Within r²SCAN, Si on Al's site next to a vacancy of Al in α-Al2O3 in R-3c (remark: Si_Al–v_Al(-4) may not be converged; Si_Al–v_Al can rearrange into a lower defect; v_Al can rearrange into a lower defect) is found to have a binding energy of the complex (Si_Al⁻ + V_Al³⁻ -> (Si_Al-V_Al)⁴⁻, positive = bound) of -0.28 eV.
Within HSE, a P-vacancy complex (PSi–VSi) in diamond cubic silicon in Fd-3m, cubic (remark: the host may rearrange around v_Si(-2)) is found to have a binding energy of the complex (E_F at the CBM, positive = bound) of 1.47 eV.
Within HSE, substitutional Zn on the In site next to substitutional Zn on the In site (ZnIn–ZnIn) in zinc-blende indium phosphide in F-43m, cubic is found to have a binding energy of the complex (E_F at midgap, positive = bound) of -0.31 eV and a binding energy of the complex (E_F at the CBM, positive = bound) of -0.31 eV.
Substitutional P on the Si site next to substitutional P on the Si site (PSi–PSi) in alpha-quartz silica was studied in HSE, where its binding energy of the complex (E_F at the VBM, positive = bound) equals -1.32 eV and its binding energy of the complex (E_F at midgap, positive = bound) equals -1.32 eV.
Substitutional F on the O site next to substitutional Y on the Sn site (FO–YSn) in romarchite (tin monoxide) was studied in r²SCAN (remark: F_O–Y_Sn(+2) has rearranged away from the named sites), where its binding energy of the complex (F_O⁺ + Y_Sn⁺ -> (F_O-Y_Sn)²⁺, positive = bound) equals 0.11 eV.
Within PBE0, Ta on Hf's site next to Zr on Hf's site in HfO2 in Pca21 (remark: some electrons of Ta_Hf(-3) may be the host's own) is found to have a binding energy of the complex (Ta_Hf³⁻ + Zr_Hf⁰ -> (Ta_Hf-Zr_Hf)³⁻, positive = bound) of 0.16 eV.
Within HSE, C on Si's site next to P on Si's site in β-Si3N4 in P63/m is found to have a binding energy of the complex (E_F at the VBM, positive = bound) of -0.10 eV, a binding energy of the complex (E_F at midgap, positive = bound) of 0.35 eV and a binding energy of the complex (neutral defects, positive = bound) of 2.01 eV.
Substitutional Si on the Hf site next to substitutional Ta on the Hf site (SiHf–TaHf) in ordered Hf0.5Zr0.5O2 in Pc, monoclinic (modeled as an ordered alloy) was studied in PBE0 (remark: some electrons of Si_Hf–Ta_Hf(-2) may be the host's own; some electrons of Si_Hf(-2) may be the host's own), where its binding energy of the complex (Si_Hf²⁻ + Ta_Hf⁰ -> (Si_Hf-Ta_Hf)²⁻, positive = bound) equals 0.19 eV.
Cl on O's site next to Sn on Ga's site in beta-Ga2O3 in C2/m was studied in HSE, where its binding energy of the complex (Cl_O⁺ + Sn_Ga⁺ -> (Cl_O-Sn_Ga)²⁺, positive = bound) equals -0.87 eV.
Within r²SCAN, substitutional Al on the Ga site next to a Zn-on-Ga antisite defect (AlGa–ZnGa) in IGZO in P2/m, monoclinic (modeled as an ordered alloy) is found to have a binding energy of the complex (Al_Ga⁰ + Zn_Ga⁰ -> (Al_Ga-Zn_Ga)⁰, positive = bound) of 0.04 eV and a binding energy of the complex (Al_Ga⁰ + Zn_Ga⁻ -> (Al_Ga-Zn_Ga)⁻, positive = bound) of 0.04 eV.
Substitutional Al on the Mg site next to substitutional B on the Mg site (AlMg–BMg) in magnesium oxide in Fm-3m, cubic was studied in HSE (remark: Al_Mg–B_Mg(-3) can rearrange into a lower defect; Al_Mg–B_Mg(-3) has rearranged away from the named sites; the host may rearrange around Al_Mg–B_Mg(-3); some electrons of Al_Mg–B_Mg(-3) may be the host's own; Al_Mg–B_Mg can rearrange into a lower defect; some electrons of B_Mg(-2) may be the host's own), where its binding energy of the complex (Al_Mg⁺ + B_Mg²⁻ + 2 e⁻ -> (Al_Mg-B_Mg)³⁻, positive = bound) equals 1.91 eV.
Substitutional Hf on the Al site next to the H interstitial (Hf_Al–H_i) in w-aluminum nitride was studied in HSE, where its binding energy of the complex (E_F at the VBM, positive = bound) equals -0.39 eV, its binding energy of the complex (E_F at midgap, positive = bound) equals 0.44 eV, its binding energy of the complex (E_F at the CBM, positive = bound) equals 0.65 eV and its binding energy of the complex (neutral defects, positive = bound) equals 3.86 eV.
Substitutional C on the Ga site next to substitutional In on the Ga site (CGa–InGa) in wurtzite gallium nitride was studied in HSE, where its binding energy of the complex (E_F at the VBM, positive = bound) equals 0.47 eV, its binding energy of the complex (E_F at midgap, positive = bound) equals 0.20 eV, its binding energy of the complex (E_F at the CBM, positive = bound) equals 0.40 eV and its binding energy of the complex (neutral defects, positive = bound) equals 0.40 eV.
Ca on Y's site next to Ge on Y's site in cubic Y2O3 in Ia-3 was studied in HSE (remark: the host may rearrange around Ca_Y(+1)), where its binding energy of the complex (Ca_Y⁺ + Ge_Y⁺ -> (Ca_Y-Ge_Y)²⁺, positive = bound) equals 0.94 eV.
Within r²SCAN, substitutional Ga on the Zr site next to an O vacancy (GaZr–VO) in monoclinic zirconia in P2_1/c, monoclinic is found to have a binding energy of the complex (Ga_Zr⁰ + V_O²⁺ -> (Ga_Zr-V_O)²⁺, positive = bound) of 0.88 eV, a binding energy of the complex (Ga_Zr⁻ + V_O²⁺ -> (Ga_Zr-V_O)⁺, positive = bound) of 1.17 eV, a binding energy of the complex (Ga_Zr⁻ + V_O⁰ -> (Ga_Zr-V_O)⁻, positive = bound) of 1.41 eV and a binding energy of the complex (Ga_Zr⁻ + V_O⁻ -> (Ga_Zr-V_O)²⁻, positive = bound) of 1.31 eV.
Substitutional Ga on the Si site next to a Si vacancy (GaSi–VSi) in 4H-silicon carbide was studied in HSE (remark: Ga_Si–v_Si(-4) may not be converged; Ga_Si–v_Si can rearrange into a lower defect; v_Si(-4) may not be converged; v_Si can rearrange into a lower defect), where its binding energy of the complex (E_F at the CBM, positive = bound) equals -1.18 eV.